Compound & Space group & Theory & Remark & Result \\
\hline
Cu$_{3}$Rh & No. 194 & MS1 & - & volume of the conventional unit cell (8 atoms) 95.84 Å³ \\
BaSrHf2O6 & Fm-3m & SevenNet-l3i5 (machine-learned potential) & - & volume of the conventional unit cell 581.1 Å³; number of formula units Z 4 \\
WIr$_{31}$ & No. 221 & DFT-r2SCAN & - & volume of the conventional unit cell 455.7 Å³; number of formula units Z 1 \\
ZrTa$_{5}$Ru$_{6}$ & No. 10 & DFT-r2SCAN & - & volume of the conventional unit cell (12 atoms) 191.4 Å³ \\
SrMnZn$_{3}$ & No. 221 & DFT-HSE06 & not the ground state & volume of the conventional unit cell 124.1 Å³; number of atoms in the cell 5 \\
Nb$_{4}$Co$_{6}$GaGe & No. 187 & PET-OMat-S (machine-learned potential) & - & volume of the conventional unit cell (24 atoms) 319.3 Å³; volume per atom 13.30 Å³ \\
B3 MgS & - & HSEsol & - & volume of the conventional unit cell 178.9 Å³; number of formula units Z 4 \\
ZrAu2 & I4/mmm & DFT-HSE06 & - & volume of the conventional unit cell (Z = 2) 111.8 Å³; volume per atom 18.63 Å³ \\
MnPCl$_{8}$ & No. 82 & DFT-PBE & - & volume of the conventional unit cell (Z = 2) 812.4 Å³; volume per atom 40.62 Å³ \\
Al6NP5 & Pmm2 & r²SCAN+D3(BJ)-ATM & - & volume of the conventional unit cell 219.9 Å³; number of atoms in the cell 12 \\
ilmenite-type MgSnO$_{3}$ & - & DFT-PBEsol & - & volume of the conventional unit cell (hexagonal axes, Z = 6) 340.3 Å³; volume per atom 11.34 Å³ \\
C$_{9}$H$_{13}$NO$_{3}$ & No. 2 & r²SCAN+rVV10 & - & volume of the conventional unit cell (Z = 2) 402.0 Å³; volume per atom 7.730 Å³ \\
Tl$_{2}$Cu$_{7}$Mg$_{16}$Al$_{7}$Se$_{32}$ & No. 111 & r²SCANh & - & volume of the conventional unit cell 1577 Å³; number of formula units Z 1 \\
TiSe & No. 187 & HISS+SOC & - & volume of the conventional unit cell 33.03 Å³; number of formula units Z 1; volume per atom 16.52 Å³ \\
beta-Ge$_{3}$N$_{4}$ & - & r²SCAN0 & - & volume of the conventional unit cell (14 atoms) 169.3 Å³; volume per atom 12.09 Å³ \\
GeAsF5 & P1 & DFT (LDA) & - & volume of the conventional unit cell (Z = 2) 180.2 Å³; volume per atom 12.87 Å³ \\